{"formula": "magnesium tantalum boride (Mg2TaB4)", "sg": "R-3m", "xc": "DFT-r2SCAN", "unit-cell volume (hexagonal axes) [Å³]": 231.0, "number of atoms in the cell": 21}
{"formula": "Li6Ni3Fe5CrO15", "sg": "P-1", "xc": "r2SCAN+U", "unit cell volume (60 atoms) [Å³]": 541.2}
{"formula": "hafnium titanium tungsten nitride (Hf3Ti2WN6)", "sg": "Pm", "xc": "DFT-PBEsol", "unit-cell volume (Z = 1) [Å³]": 125.5, "volume per atom [Å³]": 10.46}
{"formula": "NaBa4B3N6", "sg": "Im-3m", "xc": "DFT-r2SCAN", "volume of the conventional unit cell (28 atoms) [Å³]": 495.6}
{"formula": "omeiite (OsAs2)", "sg": "Pnnm", "xc": "DFT-r2SCAN", "volume of the conventional unit cell [Å³]": 102.4, "number of atoms in the cell": 6, "volume per atom [Å³]": 17.06}
{"formula": "zinc beryllium sulfide (ZnBe2S3)", "sg": "Cmc2_1", "xc": "DFT-r2SCAN", "volume of the conventional unit cell (Z = 4) [Å³]": 383.8, "volume per atom [Å³]": 15.99}
{"formula": "Sc2GeAs", "sg": "Cmcm", "xc": "r2SCAN+rVV10", "unit-cell volume [Å³]": 315.5, "number of formula units Z": 4, "volume per atom [Å³]": 19.72}
{"formula": "LaInOSe2", "sg": "P4/nmm", "xc": "DFT-PBEsol", "volume of the unit cell [Å³]": 223.7, "number of formula units Z": 2, "volume per atom [Å³]": 22.37}
{"formula": "RbCrSe2", "sg": "I-4m2", "xc": "DFT-r2SCAN", "unit cell volume (8 atoms) [Å³]": 226.4}
{"formula": "Ruddlesden-Popper Sr2FeO4", "xc": "r2SCAN+U", "unit cell volume [Å³]": 184.8, "number of formula units Z": 2}
{"formula": "Rb2PbSn2Se4", "sg": "C2/m", "xc": "DFT-HSE06", "cell volume V [Å³]": 599.5, "number of atoms in the cell": 18}
{"formula": "BaAu2Al2 intermetallic", "sg": "I4/mmm", "xc": "DFT-r2SCAN", "volume of the conventional unit cell (10 atoms) [Å³]": 234.6}
{"formula": "nickel tin oxide (Ni2SnO4)", "sg": "Fd-3m", "xc": "rigid-ion Morse (force field)", "remark": "not the ground state", "cell volume [Å³]": 634.6, "number of formula units Z": 8, "volume per atom [Å³]": 11.33}
{"formula": "CsAu2Zn intermetallic", "sg": "R-3m", "xc": "DFT-r2SCAN", "unit cell volume (hexagonal axes, 12 atoms) [Å³]": 355.4}
{"formula": "Pt2Pb5 intermetallic", "sg": "R-3m", "xc": "DFT-PBEsol", "cell volume V (hexagonal axes) [Å³]": 553.7, "number of formula units Z": 3}
{"formula": "Mg8SbAs3N2", "sg": "Amm2", "xc": "DFT-PBEsol", "cell volume V [Å³]": 487.0, "number of formula units Z": 2}